Mg$_{6}$Ir$_{3}$Zn (C2/m) | DFT-r2SCAN | orbital-resolved DOS at E$_{F}$ for Ir 5d (eV⁻¹ per Ir atom): 0.66 | orbital-resolved DOS at E$_{F}$ for Zn 3d (eV⁻¹ per Zn atom): 0.008
SrHfNi10 (Pmmm) | DFT-r2SCAN | orbital-resolved DOS at E$_{F}$ for Sr 4d (eV⁻¹ per Sr atom): 0.22 | orbital-resolved DOS at E$_{F}$ for Hf 5d (eV⁻¹ per Hf atom): 0.39 | orbital-resolved DOS at E$_{F}$ for Ni 3d (eV⁻¹ per Ni atom): 0.73
Nb$_{6}$FeSn$_{2}$ (P$\bar{6}$2m) | DFT-r2SCAN | orbital-resolved DOS at E$_{F}$ for Nb 4d (eV⁻¹ per Nb atom): 0.75 | orbital-resolved DOS at E$_{F}$ for Fe 3d (eV⁻¹ per Fe atom): 0.72 | orbital-resolved DOS at E$_{F}$ for Sn 5s (eV⁻¹ per Sn atom): 0.008 | orbital-resolved DOS at E$_{F}$ for Sn 5p (eV⁻¹ per Sn atom): 0.068
CrNi$_{4}$Ru (C2/m) | DFT-r2SCAN | orbital-resolved DOS at E$_{F}$ for Cr 3d (eV⁻¹ per Cr atom): 1.11 | orbital-resolved DOS at E$_{F}$ for Ni 3d (eV⁻¹ per Ni atom): 0.96 | orbital-resolved DOS at E$_{F}$ for Ru 4d (eV⁻¹ per Ru atom): 1.43
Zn2Ga10Sn (Fmmm) | DFT-r2SCAN | orbital-resolved DOS at E$_{F}$ for Zn 3d (eV⁻¹ per Zn atom): 0.012 | orbital-resolved DOS at E$_{F}$ for Ga 4s (eV⁻¹ per Ga atom): 0.11 | orbital-resolved DOS at E$_{F}$ for Ga 4p (eV⁻¹ per Ga atom): 0.28 | orbital-resolved DOS at E$_{F}$ for Sn 5s (eV⁻¹ per Sn atom): 0.090 | orbital-resolved DOS at E$_{F}$ for Sn 5p (eV⁻¹ per Sn atom): 0.40
SrZr$_{2}$Se$_{4}$ (Cmcm) | r2SCAN+rVV10 | orbital-resolved DOS at E$_{F}$ for Sr 4d (eV⁻¹ per Sr atom): 0.043 | orbital-resolved DOS at E$_{F}$ for Zr 4d (eV⁻¹ per Zr atom): 1.02 | orbital-resolved DOS at E$_{F}$ for Se 4p (eV⁻¹ per Se atom): 0.073
Mn3Cr2Te8 (P-3m1) | r2SCAN+rVV10 | orbital-resolved DOS at E$_{F}$ for Mn 3d (eV⁻¹ per Mn atom): 0.19 | orbital-resolved DOS at E$_{F}$ for Cr 3d (eV⁻¹ per Cr atom): 0.31 | orbital-resolved DOS at E$_{F}$ for Te 5s (eV⁻¹ per Te atom): 0.011 | orbital-resolved DOS at E$_{F}$ for Te 5p (eV⁻¹ per Te atom): 0.44
Sr3Ag3Ga8 (Immm) | DFT-r2SCAN | orbital-resolved DOS at E$_{F}$ for Sr 4d (eV⁻¹ per Sr atom): 0.39 | orbital-resolved DOS at E$_{F}$ for Ag 4d (eV⁻¹ per Ag atom): 0.053 | orbital-resolved DOS at E$_{F}$ for Ga 4s (eV⁻¹ per Ga atom): 0.041 | orbital-resolved DOS at E$_{F}$ for Ga 4p (eV⁻¹ per Ga atom): 0.30
ZrIn2 (Pnma) | DFT-r2SCAN | orbital-resolved DOS at E$_{F}$ for Zr 4d (eV⁻¹ per Zr atom): 0.70 | orbital-resolved DOS at E$_{F}$ for In 5s (eV⁻¹ per In atom): 0.022 | orbital-resolved DOS at E$_{F}$ for In 5p (eV⁻¹ per In atom): 0.14
Sc$_{5}$TiAu$_{6}$ (Immm) | DFT-r2SCAN | orbital-resolved DOS at E$_{F}$ for Sc 3d (eV⁻¹ per Sc atom): 0.80 | orbital-resolved DOS at E$_{F}$ for Ti 3d (eV⁻¹ per Ti atom): 1.36 | orbital-resolved DOS at E$_{F}$ for Au 5d (eV⁻¹ per Au atom): 0.091
Zr$_{5}$VFe$_{4}$ (P4/mmm) | DFT-r2SCAN | orbital-resolved DOS at E$_{F}$ for Zr 4d (eV⁻¹ per Zr atom): 0.29 | orbital-resolved DOS at E$_{F}$ for V 3d (eV⁻¹ per V atom): 0.24 | orbital-resolved DOS at E$_{F}$ for Fe 3d (eV⁻¹ per Fe atom): 0.52
TaAuAl$_{2}$ (P4/mmm) | DFT-r2SCAN | orbital-resolved DOS at E$_{F}$ for Ta 5d (eV⁻¹ per Ta atom): 0.85 | orbital-resolved DOS at E$_{F}$ for Au 5d (eV⁻¹ per Au atom): 0.092 | orbital-resolved DOS at E$_{F}$ for Al 3p (eV⁻¹ per Al atom): 0.11
NiTeSe (Pmn2$_{1}$) | DFT-r2SCAN | orbital-resolved DOS at E$_{F}$ for Ni 3d (eV⁻¹ per Ni atom): 0.12 | orbital-resolved DOS at E$_{F}$ for Te 5s (eV⁻¹ per Te atom): 0.004 | orbital-resolved DOS at E$_{F}$ for Te 5p (eV⁻¹ per Te atom): 0.046 | orbital-resolved DOS at E$_{F}$ for Se 4p (eV⁻¹ per Se atom): 0.038
YRhSi (P2$_{1}$/c) | DFT-r2SCAN | orbital-resolved DOS at E$_{F}$ for Y 4d (eV⁻¹ per Y atom): 0.46 | orbital-resolved DOS at E$_{F}$ for Rh 4d (eV⁻¹ per Rh atom): 0.29 | orbital-resolved DOS at E$_{F}$ for Si 3p (eV⁻¹ per Si atom): 0.24
LaCoAg (C2/m) | DFT-r2SCAN | orbital-resolved DOS at E$_{F}$ for La 5d (eV⁻¹ per La atom): 0.66 | orbital-resolved DOS at E$_{F}$ for La 4f (eV⁻¹ per La atom): 0.061 | orbital-resolved DOS at E$_{F}$ for Co 3d (eV⁻¹ per Co atom): 0.52 | orbital-resolved DOS at E$_{F}$ for Ag 4d (eV⁻¹ per Ag atom): 0.044
LuCd$_{2}$ (P6/mmm) | DFT-r2SCAN | orbital-resolved DOS at E$_{F}$ for Lu 5d (eV⁻¹ per Lu atom): 1.17 | orbital-resolved DOS at E$_{F}$ for Lu 4f (eV⁻¹ per Lu atom): 0.001 | orbital-resolved DOS at E$_{F}$ for Cd 4d (eV⁻¹ per Cd atom): 0.016
BaAg$_{2}$Al$_{6}$ (P4/mmm) | DFT-r2SCAN | orbital-resolved DOS at E$_{F}$ for Ba 5d (eV⁻¹ per Ba atom): 0.43 | orbital-resolved DOS at E$_{F}$ for Ag 4d (eV⁻¹ per Ag atom): 0.053 | orbital-resolved DOS at E$_{F}$ for Al 3p (eV⁻¹ per Al atom): 0.22
Mn$_{3}$P (I$\bar{4}$) | DFT-r2SCAN | orbital-resolved DOS at E$_{F}$ for Mn 3d (eV⁻¹ per Mn atom): 0.65 | orbital-resolved DOS at E$_{F}$ for P 3p (eV⁻¹ per P atom): 0.15
Tl$_{2}$MnNpTe$_{4}$ (P2/m) | r2SCAN+rVV10 | orbital-resolved DOS at E$_{F}$ for Tl 6s (eV⁻¹ per Tl atom): 0.017 | orbital-resolved DOS at E$_{F}$ for Tl 6p (eV⁻¹ per Tl atom): 0.015 | orbital-resolved DOS at E$_{F}$ for Mn 3d (eV⁻¹ per Mn atom): 0.044 | orbital-resolved DOS at E$_{F}$ for Np 6d (eV⁻¹ per Np atom): 0.034 | orbital-resolved DOS at E$_{F}$ for Np 5f (eV⁻¹ per Np atom): 0.65 | orbital-resolved DOS at E$_{F}$ for Te 5s (eV⁻¹ per Te atom): 0.002
Eu8In3 (P-1) | DFT-r2SCAN | orbital-resolved DOS at E$_{F}$ for Eu 5d (eV⁻¹ per Eu atom): 0.42 | orbital-resolved DOS at E$_{F}$ for Eu 4f (eV⁻¹ per Eu atom): 0.30 | orbital-resolved DOS at E$_{F}$ for In 5s (eV⁻¹ per In atom): 0.012 | orbital-resolved DOS at E$_{F}$ for In 5p (eV⁻¹ per In atom): 0.46
AgCd$_{3}$Br$_{8}$ (C2/m) | r2SCAN+rVV10 | orbital-resolved DOS at E$_{F}$ for Ag 4d (eV⁻¹ per Ag atom): 0.39 | orbital-resolved DOS at E$_{F}$ for Cd 4d (eV⁻¹ per Cd atom): 0.001 | orbital-resolved DOS at E$_{F}$ for Br 4p (eV⁻¹ per Br atom): 0.15
Sc4MgRh5 (P4/mmm) | DFT-r2SCAN | orbital-resolved DOS at E$_{F}$ for Sc 3d (eV⁻¹ per Sc atom): 0.24 | orbital-resolved DOS at E$_{F}$ for Rh 4d (eV⁻¹ per Rh atom): 0.15
CaAu$_{2}$Al$_{2}$ (P4/nmm) | DFT-r2SCAN | orbital-resolved DOS at E$_{F}$ for Ca 3d (eV⁻¹ per Ca atom): 0.43 | orbital-resolved DOS at E$_{F}$ for Au 5d (eV⁻¹ per Au atom): 0.089 | orbital-resolved DOS at E$_{F}$ for Al 3p (eV⁻¹ per Al atom): 0.50
ScIn$_{2}$Ga (P4/mmm) | DFT-r2SCAN | orbital-resolved DOS at E$_{F}$ for Sc 3d (eV⁻¹ per Sc atom): 0.66 | orbital-resolved DOS at E$_{F}$ for In 5s (eV⁻¹ per In atom): 0.090 | orbital-resolved DOS at E$_{F}$ for In 5p (eV⁻¹ per In atom): 0.23 | orbital-resolved DOS at E$_{F}$ for Ga 4s (eV⁻¹ per Ga atom): 0.16 | orbital-resolved DOS at E$_{F}$ for Ga 4p (eV⁻¹ per Ga atom): 0.25
La$_{4}$Au$_{3}$In (Pmm2) | DFT-r2SCAN | orbital-resolved DOS at E$_{F}$ for La 5d (eV⁻¹ per La atom): 0.98 | orbital-resolved DOS at E$_{F}$ for La 4f (eV⁻¹ per La atom): 0.12 | orbital-resolved DOS at E$_{F}$ for Au 5d (eV⁻¹ per Au atom): 0.057 | orbital-resolved DOS at E$_{F}$ for In 5s (eV⁻¹ per In atom): 0.034 | orbital-resolved DOS at E$_{F}$ for In 5p (eV⁻¹ per In atom): 0.73
Au$_{13}$In$_{2}$ (P$\bar{1}$) | DFT-r2SCAN | orbital-resolved DOS at E$_{F}$ for Au 5d (eV⁻¹ per Au atom): 0.085 | orbital-resolved DOS at E$_{F}$ for In 5s (eV⁻¹ per In atom): 0.11 | orbital-resolved DOS at E$_{F}$ for In 5p (eV⁻¹ per In atom): 0.45
Y$_{2}$Ti$_{2}$Si$_{2}$C (I4/mmm) | DFT-r2SCAN | orbital-resolved DOS at E$_{F}$ for Y 4d (eV⁻¹ per Y atom): 0.43 | orbital-resolved DOS at E$_{F}$ for Ti 3d (eV⁻¹ per Ti atom): 0.96 | orbital-resolved DOS at E$_{F}$ for Si 3p (eV⁻¹ per Si atom): 0.091 | orbital-resolved DOS at E$_{F}$ for C 2p (eV⁻¹ per C atom): 0.075
Ba$_{8}$PdAu$_{2}$In (P2/m) | DFT-r2SCAN | orbital-resolved DOS at E$_{F}$ for Ba 5d (eV⁻¹ per Ba atom): 0.91 | orbital-resolved DOS at E$_{F}$ for Pd 4d (eV⁻¹ per Pd atom): 0.048 | orbital-resolved DOS at E$_{F}$ for Au 5d (eV⁻¹ per Au atom): 0.019 | orbital-resolved DOS at E$_{F}$ for In 5s (eV⁻¹ per In atom): 0.073 | orbital-resolved DOS at E$_{F}$ for In 5p (eV⁻¹ per In atom): 1.40
Y$_{3}$PdAg (P$\bar{1}$) | DFT-r2SCAN | orbital-resolved DOS at E$_{F}$ for Y 4d (eV⁻¹ per Y atom): 1.08 | orbital-resolved DOS at E$_{F}$ for Pd 4d (eV⁻¹ per Pd atom): 0.15 | orbital-resolved DOS at E$_{F}$ for Ag 4d (eV⁻¹ per Ag atom): 0.067
Ni$_{5}$As (Cmmm) | DFT-r2SCAN | orbital-resolved DOS at E$_{F}$ for Ni 3d (eV⁻¹ per Ni atom): 1.13 | orbital-resolved DOS at E$_{F}$ for As 4s (eV⁻¹ per As atom): 0.072 | orbital-resolved DOS at E$_{F}$ for As 4p (eV⁻¹ per As atom): 0.30
Ti$_{2}$AuGa (Cmmm) | DFT-r2SCAN | orbital-resolved DOS at E$_{F}$ for Ti 3d (eV⁻¹ per Ti atom): 0.81 | orbital-resolved DOS at E$_{F}$ for Au 5d (eV⁻¹ per Au atom): 0.13 | orbital-resolved DOS at E$_{F}$ for Ga 4s (eV⁻¹ per Ga atom): 0.016 | orbital-resolved DOS at E$_{F}$ for Ga 4p (eV⁻¹ per Ga atom): 0.13
CsSrRhO3 (C2/m) | DFT-r2SCAN | orbital-resolved DOS at E$_{F}$ for Sr 4d (eV⁻¹ per Sr atom): 0.052 | orbital-resolved DOS at E$_{F}$ for Rh 4d (eV⁻¹ per Rh atom): 1.00 | orbital-resolved DOS at E$_{F}$ for O 2p (eV⁻¹ per O atom): 0.24